Formula	Symmetry	Theory	Remark	Result
Ca3BeO4	I-42m	MACE-MPA-0 (machine-learned potential)	doubtful: it relaxed to a cell whose proportions differ from the given one's by over 8%	cell volume 222.3 Å³; number of formula units Z 2; volume per atom 13.89 Å³
GeAsH	P3m1	r2SCAN+rVV10	-	cell volume V 60.57 Å³; number of formula units Z 1
FeNbAs	P-62m	r²SCAN	not the ground state; doubtful: it relaxed to a cell whose proportions differ from the given one's by over 8%	unit cell volume (9 atoms) 130.9 Å³
Ir6Mg2B	Fm-3m	PBE	-	volume of the unit cell 513.0 Å³; number of atoms in the cell 36
TlHg2LiTe4	Ama2	PET-OMAD-S (machine-learned potential)	-	cell volume (32 atoms) 1082 Å³
RaGeF4	Aem2	r2SCAN+rVV10	-	unit-cell volume 409.2 Å³; number of atoms in the cell 24
EuBe2N2	I4/mcm	r²SCAN	-	volume of the unit cell (Z = 4) 228.4 Å³
Al4As3P	P-43m	PBEsol	-	unit cell volume 178.0 Å³; number of atoms in the cell 8
AlIn3PSb3	P3m1	PBEsol	-	unit cell volume 246.0 Å³; number of formula units Z 1
rock-salt SrTe	-	LDA	-	cell volume 280.3 Å³; number of atoms in the cell 8
CrSbS3	Pnma	r²SCAN	-	unit cell volume 417.7 Å³; number of formula units Z 4
TaMg5Cu3N6	C2	r²SCAN	-	cell volume V 471.3 Å³; number of atoms in the cell 30
La12AsPS10	C2/m	r²SCAN	-	unit cell volume (Z = 2) 1249 Å³; volume per atom 26.01 Å³
monoclinic GaTlSe2	-	vdW-DF3-opt2	it relaxed far from the starting structure	volume of the conventional unit cell 1794 Å³; number of formula units Z 16
NiSi3	P2_1/m	r²SCAN	-	cell volume (8 atoms) 111.8 Å³
2H-NbS2	P63/mmc	rev-vdW-DF2	doubtful: a label or description may not fit the structure that was computed	cell volume V (6 atoms) 116.2 Å³
Ca6PdBi2	P-62m	PET-OMat-S (machine-learned potential)	-	cell volume V (Z = 1) 285.4 Å³
cubic SrTiO3	Pm-3m	PBEsol	-	unit cell volume 59.27 Å³; number of formula units Z 1
Ba2MgB2S6	C2/m	r²SCAN	-	conventional cell volume 499.0 Å³; number of formula units Z 2
Hf3SnO8	I-42m	optB86b-vdW	-	cell volume 268.1 Å³; number of atoms in the cell 24
Sr2O2F2	C2/m	r²SCAN	-	cell volume (Z = 2) 180.1 Å³
Mn4NaKP4	P4/mmm	r²SCAN	-	unit cell volume (10 atoms) 190.1 Å³; volume per atom 19.01 Å³
K2SeF2Cl4	I4/mmm	SevenNet-l3i5 (machine-learned potential)	-	conventional cell volume (18 atoms) 458.4 Å³
Zn4O3Te	I-42m	r²SCAN	-	unit cell volume (16 atoms) 238.6 Å³